DFT results

We ran r²SCAN on DyPt3B in P4mm and found that its isochoric molar heat capacity at 50 K is 49.0 J/(mol K), its isochoric molar heat capacity at 100 K is 82.5 J/(mol K), its isochoric molar heat capacity at 200 K is 104.5 J/(mol K), its isochoric molar heat capacity at 298 K is 113.5 J/(mol K), its isochoric molar heat capacity at 600 K is 121.5 J/(mol K) and its isochoric molar heat capacity at 1000 K is 123.5 J/(mol K).
We ran r2SCAN+U on PbMnO(BO3) in Pnma and found that its S_vib(50 K) is 15.4 J/(mol K), its S_vib(100 K) is 43.4 J/(mol K), its S_vib(200 K) is 95.9 J/(mol K), its S_vib(298 K) is 139.3 J/(mol K), its S_vib(600 K) is 235.9 J/(mol K) and its S_vib(1000 K) is 318.5 J/(mol K).
We ran r²SCAN on Sr2Au4Zn3Bi intermetallic in P-4m2 and found that its energy above the convex hull is 78 meV per atom, its E_coh is 2.92 eV/atom, its electronic DOS g(EF) is 0.40 per eV per atom, its bare Sommerfeld coefficient is 9.5 mJ/(mol K²), its calculated density is 9.96 g/cm3 and its ΔHf (incl. SOC) is -0.521 eV/atom.
We ran r²SCAN on WMoRh2 intermetallic in Pmm2 and found that its energy above the convex hull is 28 meV per atom, its E_coh is 6.29 eV/atom, its electronic DOS g(EF) is 0.71 per eV per atom, its bare Sommerfeld coefficient is 6.72 mJ/(mol K²), its calculated density is 13.86 g/cm3 and its ΔHf (incl. SOC) is -0.162 eV/atom.
When TiNb2Ir3 intermetallic in Cmmm is calculated with r²SCAN, the E_coh is 7.18 eV/atom, the electronic DOS g(EF) is 0.83 per eV per atom, the bare Sommerfeld coefficient is 11.76 mJ/(mol K²), the calculated density is 14.4 g/cm3 and the ΔHf (incl. SOC) is -0.684 eV/atom.
When tantalum niobium boride (TaNbB4) in Pmmm is calculated with PBEsol+DMFT, the linear specific heat coefficient γ is 4.980 mJ/(mol K²).
We ran r²SCAN on Zr4CoBi in P21/m and found that its energy above the convex hull is 80 meV per atom, its E_coh is 5.23 eV/atom, its electronic DOS g(EF) is 0.81 per eV per atom, its bare Sommerfeld coefficient is 11.46 mJ/(mol K²), its calculated density is 7.90 g/cm3 and its ΔHf (incl. SOC) is -0.255 eV/atom.
We ran r²SCAN on BaB2O4 in R3c and found that its S_vib(50 K) is 16.1 J/(mol K), its S_vib(100 K) is 45.5 J/(mol K), its S_vib(200 K) is 93.8 J/(mol K), its S_vib(298 K) is 132.3 J/(mol K), its S_vib(600 K) is 219.8 J/(mol K) and its S_vib(1000 K) is 298.2 J/(mol K).
When titanium iron arsenide (Ti3Fe4As4) in Pm is calculated with r²SCAN, the energy above the convex hull is 38 meV per atom, the E_coh is 4.58 eV/atom, the electronic DOS g(EF) is 0.40 per eV per atom, the bare Sommerfeld coefficient is 10.4 mJ/(mol K²) and the calculated density is 6.63 g/cm3.
We ran PBEsol+DMFT on lanthanum cobalt arsenide (LaCoAs) in I4_1md and found that its linear specific heat coefficient γ is 12.993 mJ/(mol K²).
When L12 Pt3In in Pm-3m is calculated with r²SCAN, the S_vib(50 K) is 25.2 J/(mol K), the S_vib(100 K) is 69.6 J/(mol K), the S_vib(200 K) is 130.4 J/(mol K), the S_vib(298 K) is 168.8 J/(mol K), the S_vib(600 K) is 237.2 J/(mol K) and the S_vib(1000 K) is 288.0 J/(mol K).
We ran r²SCAN on Ag2Au3 intermetallic in P4/m and found that its energy above the convex hull is 0.0 meV per atom, its E_coh is 3.27 eV/atom, its electronic DOS g(EF) is 0.25 per eV per atom, its bare Sommerfeld coefficient is 3.00 mJ/(mol K²), its calculated density is 15.41 g/cm3 and its ΔHf (incl. SOC) is -0.069 eV/atom.
We ran r2SCAN+rVV10 on barium gold zinc antimonide (Ba3Au2Zn2Sb4) in P-3m1 and found that its energy above the convex hull is 33 meV per atom, its E_coh is 3.47 eV/atom, its electronic DOS g(EF) is 0.04 per eV per atom, its bare Sommerfeld coefficient is 1.0 mJ/(mol K²), its calculated density is 7.18 g/cm3 and its ΔHf (incl. SOC) is -0.852 eV/atom.
When scandium tin oxide (Sc6Sn2O) in Fm-3m is calculated with r²SCAN, the energy above the convex hull is 47 meV per atom, the E_coh is 4.84 eV/atom, the electronic DOS g(EF) is 0.53 per eV per atom, the bare Sommerfeld coefficient is 11.16 mJ/(mol K²), the calculated density is 4.84 g/cm3 and the ΔHf (incl. SOC) is -1.119 eV/atom.
We ran r²SCAN on Fe3NiRh12 in P4/mmm and found that its energy above the convex hull is 27 meV per atom, its E_coh is 5.31 eV/atom, its electronic DOS g(EF) is 0.92 per eV per atom, its bare Sommerfeld coefficient is 34.6 mJ/(mol K²) and its calculated density is 11.33 g/cm3.
We ran r²SCAN on magnesium iridium aluminum silicide (Mg2Ir4AlSi3) in P-4m2 and found that its energy above the convex hull is 61 meV per atom, its E_coh is 5.70 eV/atom, its electronic DOS g(EF) is 0.26 per eV per atom, its bare Sommerfeld coefficient is 6.1 mJ/(mol K²), its calculated density is 9.69 g/cm3 and its ΔHf (incl. SOC) is -0.727 eV/atom.
Measurements on PaH3 (α, Pm-3n) find a density of 10.87 g/cm³. We ran r²SCAN on β-protactinium trihydride (PaH3) and found that its energy above the convex hull is 0.0 meV per atom, its E_coh is 3.76 eV/atom, its electronic DOS g(EF) is 0.78 per eV per atom, its bare Sommerfeld coefficient is 7.32 mJ/(mol K²), its calculated density is 10.29 g/cm3 and its ΔHf (incl. SOC) is -0.416 eV/atom.
When CoInSb in F-43m is calculated with PBEsol+DMFT, the linear specific heat coefficient γ is 5.766 mJ/(mol K²).
We ran r²SCAN on V2WRu5 in Pbam and found that its energy above the convex hull is 60 meV per atom, its E_coh is 6.25 eV/atom, its electronic DOS g(EF) is 0.46 per eV per atom, its bare Sommerfeld coefficient is 8.64 mJ/(mol K²), its calculated density is 11.72 g/cm3 and its ΔHf (incl. SOC) is -0.145 eV/atom.
We ran r²SCAN on calcium rhodium arsenide (CaRh6As4) in P-6m2 and found that its energy above the convex hull is 0.0 meV per atom, its E_coh is 4.91 eV/atom, its electronic DOS g(EF) is 0.47 per eV per atom, its bare Sommerfeld coefficient is 12.2 mJ/(mol K²) and its calculated density is 9.31 g/cm3.
We ran r²SCAN on palladium silver boride (Pd6Ag2B) in Fm-3m and found that its energy above the convex hull is 0.0 meV per atom, its E_coh is 4.26 eV/atom, its electronic DOS g(EF) is 0.30 per eV per atom, its bare Sommerfeld coefficient is 6.30 mJ/(mol K²) and its calculated density is 10.83 g/cm3.
When Ca3Cu2O4Br2 in I4/mmm is calculated with r2SCAN+rVV10, the isochoric molar heat capacity at 50 K is 51 J/(mol K), the isochoric molar heat capacity at 100 K is 129 J/(mol K), the isochoric molar heat capacity at 200 K is 206 J/(mol K), the isochoric molar heat capacity at 298 K is 236 J/(mol K), the isochoric molar heat capacity at 600 K is 264 J/(mol K) and the isochoric molar heat capacity at 1000 K is 271 J/(mol K).
We ran PBEsol+DMFT on PtNi2Ga intermetallic in I-4m2 and found that its linear specific heat coefficient γ is 15.484 mJ/(mol K²).
When Nb8Al in Fmmm is calculated with r²SCAN, the energy above the convex hull is 54 meV per atom, the E_coh is 6.18 eV/atom, the electronic DOS g(EF) is 0.94 per eV per atom, the bare Sommerfeld coefficient is 19.89 mJ/(mol K²) and the calculated density is 7.98 g/cm3.
When Sr2Ag4ZnIn3 intermetallic in P-4m2 is calculated with r²SCAN, the energy above the convex hull is 68 meV per atom, the E_coh is 2.66 eV/atom, the electronic DOS g(EF) is 0.56 per eV per atom, the bare Sommerfeld coefficient is 13.1 mJ/(mol K²) and the calculated density is 6.85 g/cm3.
When CdInSiF6 in C2 is calculated with r²SCAN, the energy above the convex hull is 53 meV per atom, the E_coh is 4.19 eV/atom, the electronic DOS g(EF) is 0.05 per eV per atom, the bare Sommerfeld coefficient is 1.17 mJ/(mol K²) and the calculated density is 4.84 g/cm3.
When Mg5Pd3 intermetallic in I4/mcm is calculated with r²SCAN, the energy above the convex hull is 43 meV per atom, the E_coh is 3.14 eV/atom, the electronic DOS g(EF) is 0.37 per eV per atom, the bare Sommerfeld coefficient is 7.04 mJ/(mol K²) and the calculated density is 5.20 g/cm3.
We ran r2SCAN+rVV10, quasi-harmonic to first order, at constant pressure, with the electrons' part, if any on scheelite-type LiBiF4 and found that its r2SCAN isobaric heat capacity at 300 K is 132.6 J/(mol K).
We ran PBEsol on ScAgTe2 in P-3m1 and found that its standard entropy at 298.15 K is 176.60 J/(mol K).
When Fe2GaAl in I4/mmm is calculated with r²SCAN, the energy above the convex hull is 80 meV per atom, the E_coh is 4.05 eV/atom, the electronic DOS g(EF) is 0.38 per eV per atom, the bare Sommerfeld coefficient is 3.60 mJ/(mol K²) and the calculated density is 6.73 g/cm3.
We ran PBEsol+DMFT on CoRu2Ni intermetallic in P4/mmm and found that its linear specific heat coefficient γ is 21.444 mJ/(mol K²).
When cobalt rhodium sulfide (CoRh2S4) in Fd-3m is calculated with PBEsol+DMFT, the linear specific heat coefficient γ is 9.254 mJ/(mol K²).